First-principles data

[r2SCAN meta-GGA] SnGe3O8 (Cmmm), (110) surface: surface energy γ = 1.23 J m-2
[HSE06 hybrid DFT] HfZnN2 (P3m1), (11-20) face, film thickness 8.1 Å: surface energy γ = 1.68 J m-2